At the r2SCAN level, GaScSr2S5 (Cmc21) (remark: signs depend on the cell's orientation) shows an ionic contribution to the electro-optic coefficient r42 of -0.85 pm/V, an ionic contribution to the electro-optic coefficient r23 of -0.59 pm/V, an ionic contribution to the electro-optic coefficient r13 of 0.31 pm/V, an ionic contribution to the electro-optic coefficient r51 of 0.08 pm/V and an ionic contribution to the electro-optic coefficient r33 of -0.54 pm/V.
According to r2SCAN, AlIrHfMg (F-43m) (remark: signs depend on the cell's orientation) has an ionic contribution to the electro-optic coefficient r41 of -0.64 pm/V.
At the r2SCAN level, NbRhO4 (I41md) (remark: signs depend on the cell's orientation) shows an ionic contribution to the electro-optic coefficient r51 of -11.1 pm/V, an ionic contribution to the electro-optic coefficient r33 of -3.94 pm/V and an ionic contribution to the electro-optic coefficient r13 of 0.26 pm/V.
According to r2SCAN and r2SCAN+rVV10, ordered Mg0.25Hg0.5Cd0.25Te (I-42m) (remark: signs depend on the cell's orientation) has an ionic contribution to the electro-optic coefficient r41 of -5.38 pm/V and an ionic contribution to the electro-optic coefficient r63 of -1.80 pm/V.
According to r2SCAN and r2SCAN+rVV10, cadmium monosulfide (P63mc) (remark: signs depend on the cell's orientation) has an ionic contribution to the electro-optic coefficient r33 of -1.33 pm/V, an ionic contribution to the electro-optic coefficient r13 of 0.67 pm/V and an ionic contribution to the electro-optic coefficient r51 of 0.63 pm/V.
At the r2SCAN level, lithium borofluoride (P3121) (remark: signs depend on the cell's orientation) shows an ionic contribution to the electro-optic coefficient r41 of 0.06 pm/V and an ionic contribution to the electro-optic coefficient r11 of 0.05 pm/V.